Calculations on NbTi3Se2 [P4mm, #99] with r²SCAN yield a total magnetic moment per formula unit of 0.00 μB.
With DFT-LDA, we obtain for TaGe [P2_13, #198] a total magnetic moment per formula unit of 0.00 μB.